Simulation summary

With r2SCAN, we obtain for Li3Te2 (space group P4mm) a theoretical density of 3.724 g/cc, a mean distance to the closest neighbouring atom of 2.760 Å, an a of 4.062 Å, a lattice parameter c of 7.459 Å and an average distance from the Li site to its first coordination shell of 3.022 Å.
With DD-RSH-CAM, we obtain for the point defect N$_{\mathrm{S}}$ in tetragonal Ag1 Ga1 Ge1 S4 (space group I$\bar{4}$, tetragonal) an ε(0/-1) − E$_{v}$ of 1.55 eV and an E$_{c}$ − ε(0/-1) of 2.19 eV.
Calculations on monoclinic Rb1 S4 Sn1 (space group P2$_{1}$/c, monoclinic) with r2SCAN+rVV10 yield a formation energy of -0.7 eV per atom.
With r2SCAN, we obtain for hexagonal Cd2 Sm1 (space group P6/mmm, hexagonal) a Cd–Cd nearest-neighbor distance of 2.86 Å and a Sm–Cd nearest-neighbor distance of 3.36 Å.
Calculations on triclinic Ag2 Ba1 F8 Zn1 (space group P$\bar{1}$, triclinic) (absolute temperature 300 K) with r2SCAN yield a κ-weighted median phonon group velocity for transport along the most conductive direction of 1.6 km/s and a median relaxation time τ of the heat carriers in the direction of maximum thermal conductivity of 5.0 ps.
With r2SCAN+rVV10, we obtain for monoclinic Co1 Pt1 Se4 (space group C2/m, monoclinic) a ρλ along the worst axis of 43.5 ×10⁻¹⁶ Ω m².
Calculations on CsFeF6 (space group R-3m) with PBEsol yield a min. optical phonon freq. at Γ (imag. as negative) of -43.71 1/cm.
With r2SCAN, we obtain for rhombohedral Ni2 Rh1 Sn4 (space group R$\bar{3}$m, rhombohedral) an abs. cross section per particle volume (small sphere in water, 400–700 nm) of 13 μm²/μm³ and an abs. cross section per particle volume (small sphere in water, 700–1350 nm) of 6.2 μm²/μm³.
Calculations on orthorhombic Mg1 Ni1 O4 Si1 (space group Pnma, orthorhombic) with r2SCAN+U yield a √⟨u²⟩ per Cartesian component for Mg at 298 K of 0.071 Å, a √⟨u²⟩ per Cartesian component for Ni at 298 K of 0.065 Å, a √⟨u²⟩ per Cartesian component for Si at 298 K of 0.059 Å and a √⟨u²⟩ per Cartesian component for O at 298 K of 0.071 Å.
Calculations on electrons in Ba2HfS4 (space group I4/mmm) with r2SCAN+SOC yield a maximum power factor per unit relaxation time (PF/τ) at room temperature of 7.3 ×10¹⁰ W/(m K² s), a maximum power factor per unit relaxation time (PF/τ) at 600 K of 14 ×10¹⁰ W/(m K² s) and a maximum power factor per unit relaxation time (PF/τ) at 900 K of 20 ×10¹⁰ W/(m K² s).
Calculations on rhombohedral N1 Sn1 Ti6 (space group R$\bar{3}$m, rhombohedral) with r2SCAN yield an average imaginary part of the interband relative permittivity (800–2500 nm) of 31.
With r2SCAN+rVV10, we obtain for monoclinic I6 Li1 Rb3 Tl2 (space group C2/m, monoclinic) a hull distance of 45 meV per atom, an E$_{coh}$ per atom of 2.75 eV per atom, a theoretical density of 4.67 g/cc and a ΔE$_{f}$ with SOC of -1.249 eV per atom.
With r2SCAN, we obtain for ThCr2Si2-type BaPd$_{2}$As$_{2}$ (space group I4/mmm, tetragonal) a plasma frequency of 4.74 eV, a v$_{F}$,rms of 6.57 ×10⁵ m/s, a product of resistivity and mean free path of 14.7 ×10⁻¹⁶ Ω m², a lowest plasma frequency ω$_{p}$ of 4.29 eV, a largest intraband plasma frequency of 5.54 eV and an electrical resistivity times electron mean free path (ρ·λ) for transport along the best axis of 11.5 ×10⁻¹⁶ Ω m².
Calculations on cubic Ba1 Bi1 O6 Sr1 Y1 (space group F$\bar{4}$3m, cubic) with r2SCAN yield a main component V$_{zz}$ of the EFG tensor at Ba of 0.00 ×10²¹ V/m², a main component V$_{zz}$ of the EFG tensor at Sr of 0.00 ×10²¹ V/m², a main component V$_{zz}$ of the EFG tensor at Y of 0.00 ×10²¹ V/m², a main component V$_{zz}$ of the EFG tensor at Bi of 0.00 ×10²¹ V/m², a main component V$_{zz}$ of the EFG tensor at O of 6.81 ×10²¹ V/m² and an asymmetry parameter of the electric field gradient at O of 0.20.
With r2SCAN, we obtain for monoclinic Ge2 Pt3 Sc1 (space group C2/m, monoclinic) a DOS(E$_{F}$) of 0.37 per eV per atom.
Calculations on monoclinic Cl1 Mg1 O2 Sb1 (space group P2$_{1}$/m, monoclinic) with HSE06 yield a theoretical minimum vertical gap between the valence and conduction bands of 4.74 eV.